{"formula": "Ti11OsB24", "sg": "#166", "case": "isolated Os impurity", "xc": "r2SCAN", "dissolution energy of the dopant [eV]": 1.27, "enthalpy of solution of the dopant at saturation [eV]": 1.97, "dopant relaxation volume [Å³]": -0.4, "vacancy–solute binding energy Eb [eV]": 1.16}